Calculated properties

Cu9K2S6 (No. 162) was studied in DFT (r2SCAN), where its formation energy equals -0.44 eV atom⁻¹.
Li4Pt3O8 (P4332) was studied in DFT (r2SCAN), where its formation energy equals -1.27 eV atom⁻¹.
Within r2SCAN+D4, silver(I) tricyanomethanide (No. 2) is found to have a formation energy of 0.50 eV atom⁻¹.
Within r2SCAN+rVV10, Ba2TiTaS6 (P-3m1) is found to have a formation energy of -1.91 eV atom⁻¹.
Within optB86b-vdW, MgHgBr4 (R-3m) is found to have a formation energy of -0.97 eV atom⁻¹.
BiCsF6Tl2 (No. 47) was studied in hybrid DFT (HSE06), where its formation energy equals -2.21 eV atom⁻¹.
Y2Fe14Co3 (R-3m) was studied in DFT (r2SCAN), where its formation energy equals -0.06 eV atom⁻¹.
Within r2SCAN+U, AlCrO3 (No. 161) is found to have a formation energy of -2.87 eV atom⁻¹.
Within rev-vdW-DF2, zirconium(I) bromide (No. 166) is found to have a formation energy of -1.04 eV atom⁻¹.
Within DFT (PBE), Zr2FeCo3 (R-3m) is found to have a formation energy of -0.33 eV atom⁻¹.
Fe3NaO5 (No. 4) was studied in DFT (PBE), where its formation energy equals -1.39 eV atom⁻¹.
Within DFT (PBE), Bi3Lu3Zr2 (No. 193) is found to have a formation energy of -0.52 eV atom⁻¹.